Computed values

- La3AgSnS7 [P63]: r2SCAN percent change in lattice parameter a per 1% change in volume 0.31, per cent change in c-axis length for a unit-cell volume change of 1 per cent 0.38
- rhombohedral LaNiO3: r2SCAN+U (remark: In frozen waves, with the same functional and other k-points, the mode nearest to the one at 80 cm⁻¹ lies at 66, so that frequency is doubtful) percent change in lattice parameter a per 1% change in volume 0.35, per cent change in c-axis length for a unit-cell volume change of 1 per cent 0.30
- CaCrO4 [I41/amd]: r2SCAN percent change in lattice parameter a per 1% change in volume 0.40, per cent change in c-axis length for a unit-cell volume change of 1 per cent 0.20
- jadeite (NaAlSi2O6) [#15]: r2SCAN percent change in lattice parameter a per 1% change in volume 0.40, relative change in lattice constant b (%) for a volume expansion of 1% 0.33, per cent change in c-axis length for a unit-cell volume change of 1 per cent 0.35